DFT results

formula	space group	case	method	remark	result
Ag$_{3}$Cs$_{2}$F$_{6}$Li	C2	on the lattice of Cs2Na3LiF6	r2SCAN	-	lowest optical phonon at the zone centre (negative if imaginary) -43.78 cm⁻¹; mean electronic relative permittivity 2.929; long-wavelength refractive index (mean over directions) 1.711
Y3RuAu2	P4/mmm	-	PBEsol	-	lowest optical phonon at the zone centre (negative if imaginary) 49.48 cm⁻¹; resistivity from phonons at 300 K (in the basal plane) 19.48 μΩ cm; resistivity from phonons at 300 K (along c) 17.26 μΩ cm; electron-phonon coupling constant λ 0.348; electrons' mean free path at 300 K 7.460 nm
Al$_{2}$LaMg$_{6}$	P4/mmm	-	PBEsol	-	lowest optical phonon at the zone centre (negative if imaginary) 94.12 cm⁻¹; resistivity from phonons at 300 K (in the basal plane) 13.51 μΩ cm; resistivity from phonons at 300 K (along c) 14.72 μΩ cm; electron-phonon coupling constant λ 0.261; electrons' mean free path at 300 K 13.76 nm
AgInSb	P4/nmm	-	MACE-MPA-0 (machine-learned potential)	-	lowest optical phonon at the zone centre (negative if imaginary) 22.90 cm⁻¹
HfOs$_{4}$Pt	F$\bar{4}$3m	-	HSE06	-	lowest optical phonon at the zone centre (negative if imaginary) -79.31 cm⁻¹
GaMg$_{3}$	Pm$\bar{3}$m	-	PBEsol	-	lowest optical phonon at the zone centre (negative if imaginary) 132.8 cm⁻¹; electron-phonon coupling constant λ 0.476; electrons' mean free path at 300 K 12.00 nm
As$_{2}$Bi$_{4}$Se$_{3}$	P$\bar{3}$m1	-3% uniaxial strain along [1-100], other dimensions held	SevenNet-l3i5+D3(BJ) (machine-learned potential)	-	lowest optical phonon at the zone centre (negative if imaginary) 31.11 cm⁻¹
half-Heusler IrSbTi	-	at 2 GPa	vdW-DF-cx	-	lowest optical phonon at the zone centre (negative if imaginary) 198.2 cm⁻¹
Ba$_{2}$Pt	R$\bar{3}$m	-	PET-OMAD-S (machine-learned potential)	-	lowest optical phonon at the zone centre (negative if imaginary) 55.85 cm⁻¹
Ba2Rh	P-3m1	-	PBEsol	-	lowest optical phonon at the zone centre (negative if imaginary) 47.10 cm⁻¹; resistivity from phonons at 300 K (in the basal plane) 35.22 μΩ cm; resistivity from phonons at 300 K (along c) 37.75 μΩ cm; electron-phonon coupling constant λ 0.299; electrons' mean free path at 300 K 6.830 nm
CsBrF2	R-3m	-	PET-MAD-S 1.6 (machine-learned potential)	doubtful: it relaxed to a cell whose proportions differ from the given one's by over 8%	lowest optical phonon at the zone centre (negative if imaginary) 57.21 cm⁻¹
CaI$_{6}$MgV	P312	+2% biaxial strain in the (0001) plane, other dimensions held	MACE-MPA-0+D3(BJ) (machine-learned potential)	-	lowest optical phonon at the zone centre (negative if imaginary) 43.09 cm⁻¹
P	P2/m	+1% uniaxial strain along [010], other dimensions held	r2SCAN+D3(BJ)	-	lowest optical phonon at the zone centre (negative if imaginary) 160.4 cm⁻¹
AlCu$_{2}$	I4/mmm	on the lattice of Au2Al	SevenNet-0 (machine-learned potential)	-	lowest optical phonon at the zone centre (negative if imaginary) 70.36 cm⁻¹
Ni$_{6}$P$_{4}$Sc	P$\bar{6}$m2	-	PBEsol	-	lowest optical phonon at the zone centre (negative if imaginary) 105.9 cm⁻¹; resistivity from phonons at 300 K (in the basal plane) 38.91 μΩ cm; resistivity from phonons at 300 K (along c) 22.52 μΩ cm; electron-phonon coupling constant λ 0.281; electrons' mean free path at 300 K 5.676 nm
ClGa	C2/m	+1.2% shear strain between [100] and [010]	MACE-MPA-0+D3(BJ) (machine-learned potential)	doubtful: it relaxed to a cell whose proportions differ from the given one's by over 8%	lowest optical phonon at the zone centre (negative if imaginary) 74.77 cm⁻¹
1T-HfS2	P-3m1	-	HSE06+D3	-	lowest optical phonon at the zone centre (negative if imaginary) 158.6 cm⁻¹
MoN	P6$_{3}$/mmc	+1.2% biaxial strain in the (10-10) plane	HSE06	-	lowest optical phonon at the zone centre (negative if imaginary) 113.9 cm⁻¹
Ga$_{2}$PdPtSr	I$\bar{4}$m2	-	PET-OMAD-S (machine-learned potential)	doubtful: it relaxed to a cell whose proportions differ from the given one's by over 8%	lowest optical phonon at the zone centre (negative if imaginary) 66.22 cm⁻¹
Ba$_{2}$O$_{6}$SnZr	Fm$\bar{3}$m	-	PBEsol	doubtful: two programs disagree under PBEsol	lowest optical phonon at the zone centre (negative if imaginary) 58.25 cm⁻¹
Mn2Fe3	Fmmm	at 3 GPa	PET-OMat-S (machine-learned potential)	-	lowest optical phonon at the zone centre (negative if imaginary) 56.72 cm⁻¹
Sr2CdO3	I4/mmm	at 4 GPa	PBEsol	doubtful	lowest optical phonon at the zone centre (negative if imaginary) 77.55 cm⁻¹
AlPdRhZn	P4mm	at 12 GPa	HSE06	-	lowest optical phonon at the zone centre (negative if imaginary) 140.7 cm⁻¹
C$_{6}$CrMoSi$_{4}$	P3m1	-	r2SCAN	-	lowest optical phonon at the zone centre (negative if imaginary) 86.18 cm⁻¹
InGa3P2As2	Amm2	-	r2SCAN	-	lowest optical phonon at the zone centre (negative if imaginary) 59.63 cm⁻¹
WMoNi2	P4/mmm	-	SevenNet-l3i5 (machine-learned potential)	-	lowest optical phonon at the zone centre (negative if imaginary) 89.97 cm⁻¹
IrSnTa	F$\bar{4}$3m	-	PET-OMat-S (machine-learned potential)	-	lowest optical phonon at the zone centre (negative if imaginary) 155.3 cm⁻¹
InBNP	P3m1	at 2.5 GPa	r2SCAN	-	lowest optical phonon at the zone centre (negative if imaginary) 133.9 cm⁻¹
O$_{4}$PtRu	Cmmm	+2.4% biaxial strain in the (001) plane	HSE06	doubtful: the run may have ended in a false, metastable or unconverged electronic or spin state	lowest optical phonon at the zone centre (negative if imaginary) -1406 cm⁻¹
MoP$_{2}$	Cmc2$_{1}$	-1.5% uniaxial strain along [100]	HSE12s	-	lowest optical phonon at the zone centre (negative if imaginary) 229.4 cm⁻¹
CuGaIr$_{2}$	Fm$\bar{3}$m	on the lattice of Ir2CuAl	HSE06	-	lowest optical phonon at the zone centre (negative if imaginary) 134.1 cm⁻¹
InSiTe$_{3}$	P$\bar{3}$1m	-	rVV10	-	lowest optical phonon at the zone centre (negative if imaginary) 26.33 cm⁻¹